Calculated properties

r²SCAN run on Ti4Ir5Zn (P4/mmm) finished: imaginary part of the interband dielectric function at 3 eV = 24, imaginary part of the interband dielectric function at 5 eV = 14
r²SCAN+U run on NiGa2GeO6 (C2/c) finished: critical temperature for antiferromagnetic order = 7.9 K, mean-field transition temperature TMF = 17 K, Curie–Weiss θ = 12 K, spin-wave bandwidth = 8.0 meV, maximum spin-wave velocity = 0.69 km s⁻¹, minimum spin-wave velocity = 0.37 km s⁻¹